monoclinic TiWO5 (C2) was studied in DFT (PBEsol), where its volume of the unit cell (Z = 4) equals 310.9 Å³.
Heusler LiAg2Sn was studied in DFT (PBE), where its cell volume (16 atoms) equals 298.6 Å³.
Within SevenNet-0 (machine-learned potential), Ni3Au2Bi (P-6m2) is found to have a cell volume V of 101.0 Å³, a number of formula units Z of 1 and a volume per atom of 16.84 Å³.
Within optB86b-vdW, rutile-type nickel(II) fluoride is found to have a unit cell volume of 66.96 Å³ and a number of atoms in the cell of 6.
Within DFT (PBEsol), monoclinic Na3Ag2AuCl6 (C2/m) is found to have a volume of the conventional unit cell of 657.0 Å³ and a number of formula units Z of 2.
rock-salt sodium hydride was studied in WC, where its unit-cell volume (8 atoms) equals 110.7 Å³ and its volume per atom equals 13.84 Å³.
Within DFT (r2SCAN), monoclinic calcium orthogermanate (P21/c) is found to have a cell volume V of 365.1 Å³ and a number of formula units Z of 4.
Within r2SCAN+rVV10, rhombohedral rhenium hexachloride (R-3) is found to have a unit cell volume (hexagonal axes) of 494.6 Å³ and a number of atoms in the cell of 21.
Within PBE0, kyanite (Al2SiO5) is found to have a volume of the unit cell (32 atoms) of 293.4 Å³.
Within DFT (r2SCAN), orthorhombic InAl2Ga2Sb5 (Imm2) is found to have a cell volume V of 606.6 Å³, a number of formula units Z of 2 and a volume per atom of 30.33 Å³.
hexagonal Li3Ba3SbBi2 (P-62m) was studied in DFT (PBEsol), where its unit cell volume equals 290.8 Å³ and its number of atoms in the cell equals 9.
Within DFT (r2SCAN), half-Heusler MnRuSb is found to have a unit cell volume (Z = 4) of 224.6 Å³.
Within DFT (r2SCAN), orthorhombic potassium metavanadate (Pbcm) is found to have a cell volume V of 313.2 Å³ and a number of formula units Z of 4.
Within DFT (r2SCAN), chalcopyrite copper aluminum telluride is found to have a unit cell volume of 438.2 Å³ and a number of atoms in the cell of 16.
rhombohedral ZrNbC2 (R-3m) was studied in DFT (PBEsol), where its conventional cell volume (hexagonal axes) equals 141.5 Å³ and its number of atoms in the cell equals 12.
cubic Li2CuBi (Fm-3m) was studied in DFT (LDA), where its cell volume V (Z = 4) equals 250.7 Å³.